First-principles data

compound & space group & system & method & remark & formation energy with Fermi level in mid gap [eV] \\
\hline
ZrSr$_2$O$_4$ & Pbam & O$_{\mathrm{i}}$, in the growth limit that most favours this defect & r2SCAN with HSE06 band edges & further charges may be stable & 0.65 \\
BaMg(CO$_3$)$_2$ (barium magnesium carbonate) & R$\bar{3}$ & V$_{\mathrm{O}}$, in the growth limit that most favours this defect & r2SCAN with HSE06 band edges & - & 2.26 \\
HgNa$_2$O$_2$ & I4/mmm & Dy$_{\mathrm{Hg}}$, in the growth limit that most favours this defect & r2SCAN with HSE06 band edges & further charges may be stable & 2.86 \\
K2NiF4-type C2S & I4/mmm & Li$_{\mathrm{Ca}}$, in the growth limit that most favours this defect & r2SCAN with HSE06 band edges & further charges may be stable & -0.08 \\
TiGeO4 & Cmmm & O vacancy, site 4h at 0.2 0 0.5, in the growth that favours it most & r2SCAN with HSE06 band edges & further charges may be stable & -0.28 \\
Li$_2$O (lithia) & Fm$\bar{3}$m & V$_{\mathrm{Li}}$, in the growth limit that most favours this defect & r2SCAN with HSE06 band edges & further charges may be stable & -0.66 \\
SrBi$_6$O$_{20}$P$_4$ & P$\bar{1}$ & F$_{\mathrm{O}}$, 2i, frac. coords. 0.32 0.91 0.9, growth conditions minimizing the defect's E$_{form}$ & r2SCAN with HSE06 band edges & further charges may be stable & 0.05 \\
InAgTeS & Cc & V$_{\mathrm{In}}$, in the growth limit that most favours this defect & r2SCAN+rVV10 with HSE06 band edges & further charges may be stable & 2.08 \\
chalcopyrite copper aluminium diselenide & - & V$_{\mathrm{Se}}$, in the growth limit that most favours this defect & r2SCAN with HSE06 band edges & - & 2.43 \\
Na$_3$AsS$_3$ (trisodium trithioarsenite) & P2$_1$3 & Na$_{\mathrm{As}}$, in the growth limit that most favours this defect & r2SCAN with HSE06 band edges & - & 0.84 \\
InSc$_3$S$_6$ & R3 & S$_{\mathrm{In}}$, in the growth limit that most favours this defect & r2SCAN with HSE06 band edges & - & 1.91 \\
defect chalcopyrite zinc gallium telluride & - & F$_{\mathrm{Te}}$, in the growth limit that most favours this defect & r2SCAN+rVV10 with HSE06 band edges & further charges may be stable & 1.85 \\
CdSbS$_2$Cl & Pnma & Sn$_{\mathrm{Sb}}$, in the growth limit that most favours this defect & r2SCAN with HSE06 band edges & further charges may be stable & 0.35 \\
WMg$_3$N$_4$ & Pmn2$_1$ & V$_{\mathrm{W}}$, in the growth limit that most favours this defect & r2SCAN with HSE06 band edges & further charges may be stable & 7.08 \\
CuYTeS & P2$_1$/c & H$_{\mathrm{i}}$, in the growth limit that most favours this defect & r2SCAN with HSE06 band edges & - & 1.80 \\
ScVO4 & Cmcm & Sc vacancy, in the growth that favours it most & r2SCAN with HSE06 band edges & further charges may be stable & 4.02 \\
double perovskite MoZnSr$_2$O$_6$ & I4/m & F$_{\mathrm{O}}$, Wyck. 8h, x/a = 0.22, y/b = 0.3, z/c = 0, allowed chemical potentials that minimize the defect's E$_f$ & r2SCAN with HSE06 band edges & further charges may be stable & -0.65 \\
α-Al2O3 & R-3c & Si on Al's site, in the growth that favours it most & r2SCAN with HSE06 band edges & - & 0.72 \\
Dy$_2$O$_3$ (dysprosium(III) oxide) & Ia$\bar{3}$ & S$_{\mathrm{O}}$, in the growth limit that most favours this defect & r2SCAN with HSE06 band edges & further charges may be stable & 2.25 \\
beta-tantalum oxide nitride & - & F$_{\mathrm{O}}$, in the growth limit that most favours this defect & r2SCAN with HSE06 band edges & further charges may be stable & -0.85 \\
MoSeS (molybdenum sulfoselenide) & P$\bar{6}$m2 & N$_{\mathrm{S}}$, in the growth limit that most favours this defect & r2SCAN+rVV10 with HSE06 band edges & further charges may be stable & 1.40 \\
ferroelectric orthorhombic hafnium dioxide & - & H$_{\mathrm{O}}$, 4a site (0.23, 0.96, 0.75), most favorable growth conditions for the defect & r2SCAN with HSE06 band edges & further charges may be stable & -0.41 \\
ordered MgTe$_{0.75}$S$_{0.25}$ & Pmn2$_1$ & S$_{\mathrm{i}}$, in the growth limit that most favours this defect & r2SCAN+rVV10 with HSE06 band edges & - & 1.96 \\
Hg3Se2Cl2 & I213 & interstitial Cl, in the growth that favours it most & r2SCAN+rVV10 with HSE06 band edges & - & 1.28 \\